{"compound": "ReVSi4", "space_group": "#12", "system": "H(i)", "method": "r2SCAN", "interstitial hydrogen binding energy [eV]": -1.39, "relaxation volume Ω_rel of an interstitial hydrogen atom [Å³]": 3.2, "M_tot(host cell + one H atom) − M_tot(host cell) [μ_B]": 0.00}